Computed values

| formula | symmetry | functional | conventional cell volume (24 atoms) [Å³] | volume per atom [Å³] |
|---|---|---|---|---|
| tetragonal yttrium niobate | I4₁/a | DFT (r2SCAN) | 296.7 | 12.36 |